Computed values

When Mn₅Rh₄Te₄ (space group P4̄3m) is calculated with r²SCAN+rVV10, the average volume per atom is 18.2 Å^3/atom.
We ran r²SCAN+rVV10 on TlCuO (space group I4̄m2) and found that its crystallographic density D_x is 8.63 g/cm3, its ΔE vs. competing phases is 30 meV/atom and its cohesive energy is 3.69 eV/atom.
When Na₃Li₃Al₂F₁₂ (space group Ia3̄d) is calculated with PBE0, the net magnetic moment μ is 0.00 μB per atom.
When InAuPdSn (space group P3m1) is calculated with GGA-PBEsol, the average volume per atom is 20.8 Å^3/atom.
We ran HSE on Ba₂HfSe₄ (space group Cmce) and found that its calculated bandgap energy is 1.79 eV.
We ran r²SCAN on LaNiP (space group P6₃/mmc) and found that its ħω_p (r²SCAN) is 2.36 eV, its r2SCAN square-wire resistivity ρ (w = 8 nm, T = 300 K) is 71.8 μΩ·cm, its r2SCAN electron-phonon resistivity at 77 K in the Ziman approximation is 10.18 μΩ·cm, its temperature coefficient of the phonon-limited resistivity at 300 K in r2SCAN is 0.37 % per K, its Drude relaxation time at 300 K (r2SCAN) is 13.0 fs and its ratio of the resistivity along the least conductive direction to that along the most conductive is 4.82.
When Al₁₈Ga₁₈N₃₆ with the Na–O pair defect is calculated with HSE06 with charge correction, and PBE+U band edges corrected to HSE06, the defect level above the VBM is 1.446 eV.
When ZrNiGe (space group F4̄3m) (using the TiNiGe cell parameters) is calculated with GGA-PBEsol, the highest spin magnetic moment among all atomic sites is 0.000 μB.
When Li₅BiO₅ (space group P1̄) is calculated with r²SCAN, the net magnetic moment μ is 0.00 μB per atom.
When a free-standing 2D crystal of 2H-WSSe (4 ML) is calculated with PBE+D3(BJ), the cleavage energy E_cl is 0.68 J m⁻².
We ran HSE on rubidium beryllium phosphate (space group F4̄3m) and found that its calculated bandgap energy is 7.00 eV.
When GdHf₂O₅F (space group Imm2) is calculated with r²SCAN, the maximum atomic magnetic moment μ_max is 6.84 μB, the magnetic polarization J is 0.00 T and the energy change from FM to the most stable non-FM ordering is -1 meV per magnetic atom.